## half-Heusler PbPtZr
r2SCAN results
cell volume V (12 atoms): 270.2 Å³

## Cu<sub>2</sub>Pd<sub>9</sub>Co (P4/mmm, no. 123)
r2SCAN results
cell volume V (12 atoms): 170.4 Å³

## Zn<sub>2</sub>SnMgO<sub>4</sub> (Pmm2, no. 25)
MACE-MPA-0 (machine-learned potential) results
cell volume V (8 atoms): 117.5 Å³
volume per atom: 14.69 Å³

## Ta2WMo2 (Fmmm)
PET-OMat-S (machine-learned potential) results
cell volume V (20 atoms): 334.9 Å³
volume per atom: 16.74 Å³

## ThBiAs (I4/mmm)
r2SCAN+rVV10 results
cell volume V (12 atoms): 335.4 Å³

## Al<sub>4</sub>Tb (Imma, no. 74)
r2SCAN results
cell volume V: 376.8 Å³
number of atoms in the cell: 20

## TiP<sub>2</sub>O<sub>7</sub> (Pc, no. 7)
r2SCAN+rVV10 results
cell volume V (Z = 4): 540.0 Å³

## CaTiGeO5 (C2/c)
MACE-MPA-0 (machine-learned potential) results
cell volume V: 400.5 Å³
number of atoms in the cell: 32

## BaCu6O4 (P21/c)
r2SCAN+U results
cell volume V (Z = 4): 636.2 Å³

## GeAt<sub>2</sub> (P-3m1, no. 164)
vdW-DF-cx results
cell volume V: 111.1 Å³
number of formula units Z: 1

## InCdN (P4/nmm, no. 129)
r2SCAN+rVV10 results
cell volume V (Z = 2): 103.0 Å³

## In<sub>5</sub>LiSe<sub>8</sub> (F-43m, no. 216)
PBEsol results
cell volume V: 1435 Å³
number of formula units Z: 4

## In<sub>2</sub>AsP (Cm, no. 8)
rMS-RPBEl results
cell volume V: 443.3 Å³
number of formula units Z: 4

## RuFe (P4/mmm, no. 123)
r2SCAN+rVV10 results
remark: doubtful
cell volume V: 23.55 Å³
number of atoms in the cell: 2

## SnTiSr<sub>2</sub>O<sub>6</sub> (P4/mmm, no. 123)
MACE-MPA-0 (machine-learned potential) results
cell volume V: 130.4 Å³
number of formula units Z: 1

## TlSr<sub>2</sub>Ba<sub>2</sub> (I4/mmm, no. 139)
PBEsol results
cell volume V: 476.4 Å³
number of atoms in the cell: 10
volume per atom: 47.64 Å³

## GaNi<sub>2</sub>MgH (P4/mmm, no. 123)
LDA results
cell volume V (5 atoms): 51.40 Å³

## ZnCu<sub>4</sub>Zr (F-43m, no. 216)
r2SCAN results
cell volume V: 325.4 Å³
number of atoms in the cell: 24

## VO<sub>2</sub>F (C2/m, no. 12)
r2SCAN+U+rVV10 results
cell volume V: 196.5 Å³
number of formula units Z: 4

## CoLaGe<sub>3</sub> (I4mm, no. 107)
r2SCAN results
cell volume V: 185.7 Å³
number of atoms in the cell: 10

## La<sub>2</sub>TeBr<sub>2</sub> (R-3m, no. 166)
vdW-DF3-opt2 results
cell volume V (hexagonal axes): 505.5 Å³
number of formula units Z: 3
volume per atom: 33.70 Å³

## fluorite-type CoSi2 (Fm-3m)
PBEsol results
cell volume V (12 atoms): 151.2 Å³

## NiMgO<sub>2</sub> (Pmmm, no. 47)
r2SCAN results
cell volume V (Z = 1): 36.42 Å³

## F (Cmce, no. 64)
HSE06+D3 results
cell volume V (8 atoms): 124.7 Å³
volume per atom: 15.58 Å³

## GaAl2In2BP6 (Cm)
PET-MAD-S 1.6+D3(BJ) (machine-learned potential) results
cell volume V (Z = 2): 482.6 Å³
volume per atom: 20.11 Å³

## CuAuSrSi<sub>2</sub> (I-4m2, no. 119)
r2SCAN+SOC results
cell volume V (10 atoms): 184.9 Å³

## HgCuAgI<sub>4</sub> (P222, no. 16)
PBEsol results
cell volume V: 230.2 Å³
number of formula units Z: 1
volume per atom: 32.89 Å³

## LuAg2GaS4 (I-4)
HSE06 results
cell volume V (Z = 2): 384.0 Å³

## GaFe<sub>3</sub>C<sub>2</sub> (P6<sub>3</sub>/mmc, no. 194)
r2SCAN results
cell volume V: 118.5 Å³
number of atoms in the cell: 12
volume per atom: 9.871 Å³

## Ba<sub>2</sub>C<sub>3</sub> (Pnnm, no. 58)
PBEsol results
cell volume V: 226.7 Å³
number of formula units Z: 2
volume per atom: 22.67 Å³

## TaAlS<sub>4</sub> (Cmmm, no. 65)
PBEsol results
cell volume V: 232.9 Å³
number of formula units Z: 2

## Ti<sub>2</sub>PuCaO<sub>6</sub> (Pc, no. 7)
r2SCAN+U results
cell volume V (Z = 2): 234.0 Å³
volume per atom: 11.70 Å³